First-principles data

trigonal Na<sub>2</sub>GdF<sub>6</sub> (P321, no. 150)
functional: r²SCAN
magnetic moment: 0.00 μB per formula unit

orthorhombic MnNF (Cmmm, no. 65)
functional: PBEsol+U
remark: another spin order may be lower
magnetic moment: 3.0 μB per formula unit

orthorhombic MnPa<sub>2</sub>O<sub>6</sub> (Immm, no. 71)
functional: r2SCAN+rVV10
magnetic moment: 0.00 μB per formula unit

tetragonal Zr<sub>3</sub>Mo<sub>2</sub>Co<sub>2</sub>Si<sub>2</sub> (P4/nmm, no. 129)
functional: r²SCAN
magnetic moment: 0.00 μB per formula unit

orthorhombic FeCoPdIr (Pmmm, no. 47)
functional: BLYP
remark: another spin order may be lower
magnetic moment: 4.68 μB per formula unit

VAl (P4/mmm)
functional: r²SCAN
magnetic moment: 0.00 μB per formula unit

Ga9O8 (C2/m)
functional: r²SCAN
magnetic moment: 0.00 μB per formula unit

rhombohedral CoPt<sub>2</sub>Cu (R3m, no. 160)
functional: AM05
remark: another spin order may be lower
magnetic moment: 2.26 μB per formula unit

tetragonal SmPtSi (I4<sub>1</sub>md, no. 109)
functional: r²SCAN
remark: 4f moments left out
magnetic moment: 0.00 μB per formula unit

tetragonal Bi<sub>2</sub>VAlO<sub>6</sub> (P4/mmm, no. 123)
functional: HSEsol
remark: another spin order may be lower
magnetic moment: 1.92 μB per formula unit

cubic perovskite NdAlO<sub>3</sub>
functional: GGA-PBE
remark: other calculations of this phase find no net moment
magnetic moment: 3.0 μB per formula unit

MgTa9MoGa (P3c1)
functional: r²SCAN
magnetic moment: 0.00 μB per formula unit

tetragonal LaCuGa<sub>3</sub> (I4mm, no. 107)
functional: r²SCAN
magnetic moment: 0.00 μB per formula unit

monoclinic Tl<sub>3</sub>NpF<sub>7</sub> (Cm, no. 8)
functional: r2SCAN+U
magnetic moment: 3.00 μB per formula unit

hexagonal MoVS<sub>4</sub> (P-6m2, no. 187)
functional: LDA
magnetic moment: 0.29 μB per formula unit

orthorhombic RaSrHf<sub>2</sub>O<sub>6</sub> (Pmma, no. 51)
functional: r²SCAN
magnetic moment: 0.00 μB per formula unit

rhombohedral NiMn<sub>2</sub>VO<sub>6</sub> (R3, no. 146)
functional: r2SCAN+rVV10
remark: the magnetic order is undecided
magnetic moment: 5.0 μB per formula unit

rhombohedral RuNb<sub>2</sub>O<sub>6</sub> (R3, no. 146)
functional: r²SCAN
magnetic moment: 0.00 μB per formula unit

HfCo2Cu (P4/mmm)
functional: GGA-PBEsol
magnetic moment: 0.65 μB per formula unit

rhombohedral Cs<sub>2</sub>RbAg<sub>3</sub>Sb<sub>2</sub> (R-3m, no. 166)
functional: r²SCAN
magnetic moment: 0.00 μB per formula unit

tetragonal NaAlBr<sub>4</sub> (I-42m, no. 121)
functional: r2SCAN+rVV10
magnetic moment: 0.00 μB per formula unit

cubic NaF (F-43m, no. 216)
functional: r²SCAN
magnetic moment: 0.00 μB per formula unit

orthorhombic Li<sub>2</sub>CoO<sub>3</sub> (Fdd2, no. 43)
functional: r2SCAN+U
magnetic moment: 0.00 μB per formula unit

SrIn2RuO6 (P21/c)
functional: r²SCAN
remark: the magnetic order is undecided
magnetic moment: 1.5 μB per formula unit

monoclinic FeC<sub>2</sub>N<sub>2</sub>S<sub>2</sub> (C2/m, no. 12)
functional: HSE06
remark: not the ground state
magnetic moment: 4.00 μB per formula unit

tetragonal CeTh<sub>3</sub>O<sub>8</sub> (I4/mmm, no. 139)
functional: r²SCAN
magnetic moment: 0.00 μB per formula unit

InFeBaF7 (C2/c, monoclinic)
functional: PBE+U
remark: another spin order may be lower
magnetic moment: 4.0 μB per formula unit

monoclinic MnCo<sub>2</sub>Ni<sub>2</sub> (C2/m, no. 12)
functional: HISS
remark: another spin order may be lower
magnetic moment: 9.19 μB per formula unit

orthorhombic CeY<sub>2</sub>PuO<sub>8</sub> (Pmmm, no. 47)
functional: r2SCAN+U
magnetic moment: 0.00 μB per formula unit

tetragonal WVCN (I-4m2, no. 119)
functional: AM05
magnetic moment: 0.13 μB per formula unit

rhombohedral RuFe (R-3m, no. 166)
functional: LAK
remark: not the ground state
magnetic moment: 3.69 μB per formula unit

tetragonal LaScO<sub>3</sub> (I4/mcm, no. 140)
functional: r²SCAN
magnetic moment: 0.00 μB per formula unit